| Compound | Symmetry | Functional | Volume of the conventional unit cell (18 atoms) [Å³] |
|---|---|---|---|
| NbSeS | Cm | r²SCAN | 392.4 |